First-principles data

| Compound | Symmetry | System | lab value | Functional | Result |
|---|---|---|---|---|---|
| CsCl-type LaCd | - | - | - | r2SCAN | shear modulus 18.4 GPa; Young's modulus E 48.7 GPa; ν 0.33; ρ 6.88 g/cm^3; bulk modulus 46.8 GPa; elastic anisotropy (universal index) 2.0 |
| HfPd5Pt6 | P2/m | - | - | r2SCAN | shear modulus 70.2 GPa; Young's modulus E 191 GPa; ν 0.36; ρ 16.9 g/cm^3; bulk modulus 225 GPa; elastic anisotropy (universal index) 0.76 |
| Heusler Pd2HfAl | - | - | - | r2SCAN | shear modulus 22 GPa; Young's modulus E 64 GPa |
| monoclinic SrLa2Ni4Ga2 | C2/m | - | - | r2SCAN | shear modulus 24.3 GPa; Young's modulus E 65.9 GPa; ν 0.36; ρ 6.87 g/cm^3; bulk modulus 76.8 GPa; elastic anisotropy (universal index) 1.4 |
| trigonal Nb5WOs2 | P3121 | - | - | r2SCAN | shear modulus 115 GPa; Young's modulus E 299 GPa |
| tetragonal V5Mn4Os | P4/mmm | no spin | - | r2SCAN | shear modulus 137 GPa; Young's modulus E 352 GPa |
| cubic Ni3Sb4O6F6 | I-43m | - | density = 5.501 g/cm³ (cubic, X-ray density) | r2SCAN+U | shear modulus 36.7 GPa; Young's modulus E 96.0 GPa; ν 0.31; ρ 5.45 g/cm^3; bulk modulus 84.0 GPa; elastic anisotropy (universal index) 0.12 |
| monoclinic LaPN2 | C2/c | - | - | r2SCAN | shear modulus 29.8 GPa; Young's modulus E 79.8 GPa; ν 0.34; ρ 4.69 g/cm^3; bulk modulus 78.5 GPa; elastic anisotropy (universal index) 2.3 |